{"formula": "Ru2VO6", "sg": "Cmmm", "xc": "r2SCAN meta-GGA", "volume of the conventional unit cell [Å³]": 365.3, "number of atoms in the cell": 36}
{"formula": "SrCrO4", "sg": "P21/c", "xc": "BEEF-vdW", "volume of the conventional unit cell [Å³]": 368.4, "number of formula units Z": 4}
{"formula": "GaCrGeS5", "sg": "P2/c", "xc": "r2SCAN+rVV10", "volume of the conventional unit cell (64 atoms) [Å³]": 1324}
{"formula": "SrMg6In2", "sg": "P4/mmm", "xc": "SCAN", "volume of the conventional unit cell (Z = 1) [Å³]": 229.4}
{"formula": "Ca2AuAs", "sg": "Fm-3m", "xc": "vdW-DF", "volume of the conventional unit cell [Å³]": 403.6, "number of formula units Z": 4}
{"formula": "ordered MgCd0.25Hg0.75LaIn", "sg": "P-43m", "xc": "GAM", "volume of the conventional unit cell [Å³]": 441.8, "number of atoms in the cell": 16, "volume per atom [Å³]": 27.61}
{"formula": "GeSi3", "sg": "Pmc21", "xc": "PET-OMAD-S (machine-learned potential)", "volume of the conventional unit cell [Å³]": 164.7, "number of atoms in the cell": 8, "volume per atom [Å³]": 20.59}
{"formula": "Ga2BN2P", "sg": "Imm2", "xc": "SCAN+rVV10", "volume of the conventional unit cell [Å³]": 138.5, "number of atoms in the cell": 12}
{"formula": "Ba2MgH6", "sg": "P-3m1", "xc": "r2SCAN meta-GGA", "volume of the conventional unit cell [Å³]": 126.8, "number of atoms in the cell": 9}
{"formula": "NiPd3Sn2", "sg": "Ibam", "xc": "r2SCAN meta-GGA", "volume of the conventional unit cell [Å³]": 402.2, "number of atoms in the cell": 24}
{"formula": "Rb2LiSrCl5", "sg": "Cmc21", "xc": "r2SCAN+rVV10", "volume of the conventional unit cell (36 atoms) [Å³]": 1046}
{"formula": "Li4CoFeO6", "sg": "P1", "xc": "r2SCAN+U", "volume of the conventional unit cell [Å³]": 99.12, "number of atoms in the cell": 12}
{"formula": "BaCu2Si", "sg": "Pmmn", "xc": "HSE06 hybrid DFT", "volume of the conventional unit cell [Å³]": 172.2, "number of atoms in the cell": 8}
{"formula": "Nb5B3", "sg": "Amm2", "xc": "r2SCAN meta-GGA", "volume of the conventional unit cell [Å³]": 1673, "number of formula units Z": 16}
{"formula": "LiCu3Cl4", "sg": "I-42m", "xc": "HSE06 hybrid DFT", "volume of the conventional unit cell [Å³]": 325.0, "number of formula units Z": 2, "volume per atom [Å³]": 20.32}
{"formula": "CaMgSi", "sg": "F-43m", "xc": "r2SCAN meta-GGA", "volume of the conventional unit cell [Å³]": 305.8, "number of atoms in the cell": 12, "volume per atom [Å³]": 25.48}
{"formula": "Ti3TcZn2", "sg": "P4/mmm", "xc": "r2SCAN meta-GGA", "volume of the conventional unit cell [Å³]": 91.20, "number of atoms in the cell": 6, "volume per atom [Å³]": 15.20}
{"formula": "CsPaO3", "sg": "Fd-3m", "xc": "r2SCAN meta-GGA", "volume of the conventional unit cell [Å³]": 1604, "number of formula units Z": 16}
{"formula": "BiSbSe2Te", "sg": "R3m", "xc": "DFT-LDA", "volume of the conventional unit cell (hexagonal axes) [Å³]": 422.5, "number of atoms in the cell": 15}
{"formula": "NbW3CN3", "sg": "P3m1", "xc": "PET-OMat-S (machine-learned potential)", "volume of the conventional unit cell [Å³]": 85.18, "number of formula units Z": 1}
{"formula": "Ag2MgSiS2Se2", "sg": "C2", "xc": "PET-MAD-S 1.6 (machine-learned potential)", "volume of the conventional unit cell [Å³]": 372.3, "number of atoms in the cell": 16}
{"formula": "Li2CuO2 (lithium cuprate)", "sg": "Immm", "xc": "r2SCAN meta-GGA", "volume of the conventional unit cell (Z = 2) [Å³]": 97.60}
{"formula": "ordered Ga0.75Al0.25As", "sg": "P3m1", "xc": "PET-OMat-S (machine-learned potential)", "volume of the conventional unit cell [Å³]": 189.9, "number of atoms in the cell": 8}
{"formula": "LaTiO2S", "sg": "P4/mmm", "xc": "MACE-MPA-0 (machine-learned potential)", "volume of the conventional unit cell (Z = 1) [Å³]": 75.72}